At the r2SCAN+rVV10 level, Nb6SI9 (P-1) shows an effective density of states for holes at T = 300 K of 1e+20 per cm³, a splitting between the top valence band and the next same-spin band of 0.00 eV and an energy distance to the opposite-spin VBM of 0.01 eV.
At the HSE06 + spin-orbit coupling level, holes in Ba2MgH6 (P-3m1) shows a Seebeck coefficient α for a doping density of 1e+18/cm³ at 300 K of 659 μV K⁻¹, a Seebeck coefficient α for a doping density of 1e+19/cm³ at 300 K of 461 μV K⁻¹, a Seebeck coefficient α for a doping density of 1e+20/cm³ at 300 K of 266 μV K⁻¹ and a Seebeck coefficient α for a doping density of 1e+21/cm³ at 300 K of 84 μV K⁻¹.
According to r2SCAN+rVV10 with HSE06 band edges, Mg on Al's site in Sr3AlAs3 (Cmce) (remark: further charges may be stable) has an E_ZPL (electron capture, initial charge 0) of 1.36 eV, a dFC (electron capture, initial charge state 0) of 0.25 eV, an average phonon energy ⟨ħω⟩ for electron trapping at a defect of charge 0 of 22 meV, a HR factor S, lower limit (e⁻ capture, charge state 0) of 11.7, a configuration-coordinate crossing-point barrier for electron capture by the 0 charge state of 1.21 eV and a PL peak position for radiative electron capture by the 0 charge state of 1.10 eV.
According to HSE06 + spin-orbit coupling, mobile electrons in cubic In2Zn5Ba3O11 (F-43m, no. 216) has a Seebeck coefficient α for a doping density of 1e+18/cm³ at 900 K of -479 μV K⁻¹, a Seebeck coefficient α for a doping density of 1e+19/cm³ at 900 K of -285 μV K⁻¹ and a Seebeck coefficient α for a doping density of 1e+20/cm³ at 900 K of -115 μV K⁻¹.
According to DFT-LDA, the (11-20) surface of NiAs-type AlP (P63/mmc) (10.7 Å film) has an average DOS within approximately ±0.4 eV of the Fermi level of 0.212 states/eV per atom.
According to r²SCAN, monoclinic Sn2Al3F17 (C2, no. 5) has a formation energy per atom of -3.3 eV per atom.
According to HSE06+D3(BJ), C2N4O4S3 (C2/c) has a calculated smallest direct gap of 2.640 eV and a direction-averaged hole mass mh (harmonic mean) of 2.774 m_e.
According to r2SCAN+U+rVV10, trigonal Fe2NaRbI8 (P-3, no. 147) has an antiferromagnetic-to-paramagnetic transition temperature of 7.9 K, a mean-field critical temperature of 28 K, a Weiss constant θ of -85 K, a magnon bandwidth W of 5.0 meV and a largest spin-wave velocity of 1.8 km/s.
According to r2SCAN+rVV10, AgIn3Sn2Se8 (R3m) has a Vzz(Ag) of -0.84 ×10²¹ V/m², an asymmetry parameter of the electric field gradient at Ag of 0.00, a Vzz(In) of -1.56 ×10²¹ V/m², an asymmetry parameter of the electric field gradient at In of 0.82, a magnitude of e²qQ/h at the In site of 29.1 MHz and a highest zero-field quadrupole resonance frequency of the In nuclei of 4.58 MHz.
At the HSEsol+SOC level, the tetragonal CuCaAs(1 1 0) surface (I4_1md, no. 109) (7.2 Å slab) shows a calculated smallest direct gap of 0.940 eV.
According to r2SCAN+rVV10, monoclinic PuLiKBr5 (C2/c, no. 15) has a distance between the nearest lithium and bromine atoms of 2.48 angstrom, a distance between the nearest plutonium and bromine atoms of 2.86 angstrom and a distance between the nearest potassium and bromine atoms of 3.22 angstrom.
At the r²SCAN level, B4N2AsP (Pm) shows a formation energy per atom of -0.2 eV per atom.